DFT results

crystal, symmetry, functional, result
Ag₃NbS₄, I4̄3m, PET-OMAD-S (machine-learned potential), lowest zone-centre optic mode frequency (negative when imaginary) 17.86 cm-1
Sc₃Zr, Cmmm, DFT (PBEsol), lowest zone-centre optic mode frequency (negative when imaginary) 94.44 cm-1; dimensionless electron–phonon coupling λel-ph 0.687; electronic MFP λe (T = 300 K) 1.860 nm